Calculated properties

r2SCAN+rVV10 gives ZrRhPb (P-62m) a magnetic moment of 0.00 μB/atom.
vdW-DF-cx predicts that silver monobromide (P-3m1) has a magnetic moment of 0.00 μB/atom.